Simulation summary

| Crystal | Symmetry | Case | Method | Remark | Result |
|---|---|---|---|---|---|
| SrCd2 | No. 74 | - | r2SCAN meta-GGA | - | interband ε2 (3 eV) 6.1; interband ε2 (5 eV) 3.3 |
| CsGeTaS5 | No. 2 | - | r2SCAN + spin-orbit coupling | The undoped crystal's own electrons and holes change the coefficient by 10 μV/K or more up to 10¹⁸ per cm³ at 900 K, and the second set's often at heavier doping and lower temperature too. Those values hang on the gap, and on giving electrons and holes the same relaxation time. r2SCAN usually makes a gap too narrow. HSE06 gives these bands a gap of 1.70 eV | undoped carriers of each sign (600 K) 2e+15 per cm³; undoped carriers of each sign (900 K) 2e+17 per cm³ |
| RuSbO4 | I41md | at 600 K | r2SCAN meta-GGA | - | frequency below which heat is carried (50%) 97 cm-1; frequency below which heat is carried (90%) 221 cm-1 |
| MgCdSn2P4 | No. 82 | - | r2SCAN and r2SCAN+rVV10 | signs depend on the cell's orientation | ions' part of the Pockels coefficient (r63) 0.49 pm/V; ions' part of the Pockels coefficient (r41) 0.41 pm/V; ions' part of the Pockels coefficient (r13) 0.00 pm/V; ions' part of the Pockels coefficient (r51) 0.01 pm/V |
| CdGa2SnAs4 | No. 121 | - | r2SCAN+rVV10 | - | lattice thermal conductivity along a at 300 K by the Boltzmann equation in r2SCAN 12.26 W/(m K); lattice thermal conductivity along b at 300 K by the Boltzmann equation in r2SCAN 12.26 W/(m K); lattice thermal conductivity along c at 300 K by the Boltzmann equation in r2SCAN 10.79 W/(m K); free path beyond which half of the heat is carried at 300 K by the Boltzmann equation in r2SCAN 201.0 nm; mean lattice thermal conductivity with one isotope of each element at 300 K by the Boltzmann equation in r2SCAN 11.99 W/(m K); share of the heat-carrying phonons' scattering that is by four-phonon collisions at 300 K by the Boltzmann equation in r2SCAN 11.9 % |
| Na2MoF6 | No. 162 | under biaxial strain of -0.75% in the (10-10) plane | DFT (PBEsol) | - | volume 13.5 Å³ per atom |
| NiAlP | No. 216 | - | DFT-LDA | - | lowest optical phonon at the zone centre (negative if imaginary) 266.7 cm⁻¹ |
| Ba2CaYTe4 | No. 10 | Zr substitutional on Y (Zr_Y), 1 of 4 replaced | r2SCAN meta-GGA | - | substitution energy 2.29 eV |